{"compound": "cubic Ge7CF32", "space_group": "I-43m", "method": "r2SCAN", "volume of the unit cell [Å³]": 1260, "number of atoms in the cell": 80, "volume per atom [Å³]": 15.75}
{"compound": "rhombohedral In3B2P5", "space_group": "R-3m", "method": "r2SCAN", "volume of the unit cell (hexagonal axes, 30 atoms) [Å³]": 591.0}
{"compound": "monoclinic Sr2Pt2Ga", "space_group": "C2/m", "method": "r2SCAN+SOC", "volume of the unit cell (Z = 2) [Å³]": 236.5}
{"compound": "rhombohedral ZnLa2VO6", "space_group": "R-3", "method": "r2SCAN", "volume of the unit cell (hexagonal axes) [Å³]": 361.0, "number of formula units Z": 3, "volume per atom [Å³]": 12.03}
{"compound": "tetragonal Fe2PtNi9", "space_group": "P4/mmm", "method": "MACE-MPA-0 (machine-learned potential)", "volume of the unit cell (Z = 1) [Å³]": 138.4}
{"compound": "trigonal Ba2(CN2)F2", "space_group": "P-3m1", "method": "r2SCAN", "volume of the unit cell (7 atoms) [Å³]": 141.0}
{"compound": "tetragonal Mg2MnPd6", "space_group": "P42/mnm", "method": "r2SCAN", "volume of the unit cell (18 atoms) [Å³]": 272.7, "volume per atom [Å³]": 15.15}
{"compound": "hexagonal LaIr", "space_group": "P63/mmc", "method": "PBEsol", "volume of the unit cell (Z = 2) [Å³]": 97.08}
{"compound": "tetragonal Ba2GeTe2F2", "space_group": "P-4m2", "method": "BLYP", "volume of the unit cell [Å³]": 221.9, "number of atoms in the cell": 7}
{"compound": "tetragonal Ba2RuPbO6", "space_group": "P4/mmm", "method": "PBEsol", "volume of the unit cell [Å³]": 145.3, "number of atoms in the cell": 10}
{"compound": "orthorhombic Cd4SeTe3", "space_group": "Amm2", "method": "PBEsol", "volume of the unit cell [Å³]": 522.8, "number of formula units Z": 2}
{"compound": "spinel LiV2O4", "method": "r2SCAN+rVV10", "volume of the unit cell [Å³]": 548.2, "number of formula units Z": 8}
{"compound": "orthorhombic LuV10Mn2", "space_group": "Cmcm", "method": "PBE", "volume of the unit cell (Z = 4) [Å³]": 749.8}
{"compound": "rhombohedral GaAlN2", "space_group": "R3m", "method": "LDA", "volume of the unit cell (hexagonal axes) [Å³]": 137.0, "number of formula units Z": 3, "volume per atom [Å³]": 11.42}
{"compound": "epsilon-silver vanadium oxide", "method": "r2SCAN", "volume of the unit cell [Å³]": 407.0, "number of formula units Z": 2}
{"compound": "trigonal BaCa2Br6", "space_group": "P-31m", "method": "PET-OMat-S (machine-learned potential)", "volume of the unit cell [Å³]": 343.3, "number of formula units Z": 1}